Computed values

At the r2SCAN level, TiFeCo in Imma shows a cell volume (Z = 4) of 155.3 Å³ and a volume per atom of 12.94 Å³.

At the r2SCAN level, Sr2La2O5 in C2/c shows a cell volume (Z = 4) of 629.6 Å³.